DFT results

crystal  space group  functional  wavelength of the dip in R(λ) [nm]  dip reflectance [%]
CaRuSn  No. 129  r²SCAN  540  39
Sr3Ge3Si  No. 12  r²SCAN  530  41
La3NiAl2O9  No. 164  r2SCAN+U  690  8
RhRuO4  No. 65  r²SCAN  540  26
Ni10GaB3  No. 225  r²SCAN  430  45
Hf2Rh3Ga  No. 164  r²SCAN  580  36
ScMg3Ag4  No. 123  r²SCAN  560  63
Nb2VRu9  No. 123  r²SCAN  600  64
HfNiPdAl  No. 186  r²SCAN  610  35
MgScTa2N4  No. 10  r²SCAN  390  21
LaRhGeN  No. 129  r²SCAN  650  28
Fe6Ga  No. 166  r²SCAN  410  48
Ti4Ir7Si6  No. 229  r²SCAN  420  49
La2AgIn  No. 123  r²SCAN  520  53
ZrMnNi6  P4/mmm  r²SCAN  480  59
CrRuIr2  No. 123  r²SCAN  670  61
Sc2RuGa  No. 123  r²SCAN  450  46
ScTa2Al4  I4/mmm  r²SCAN  650  47
HfIrGa  No. 62  r²SCAN  550  45
Rh6Zn5Ga  No. 65  r²SCAN  620  45
Sc2Hf3Al  No. 65  r²SCAN  420  48
SrRhAsF  No. 129  r²SCAN  740  20
MgCoRu2C  No. 123  r²SCAN  400  47
Ba2Pd6GeB  No. 166  r²SCAN  740  41
YSc2In  No. 123  r²SCAN  430  36
cubic SrTaO3  -  r²SCAN  420  1
ScHfFeRu  No. 216  r²SCAN  480  45
HfCo2Ir  No. 123  r²SCAN  720  53
MgGa4Al  No. 12  r²SCAN  650  81
Dy4Rh7Ge6  No. 229  r²SCAN  450  44
Ba3Au2P4  No. 12  r2SCAN+rVV10  410  33
YPt3As  I4mm  r²SCAN  570  44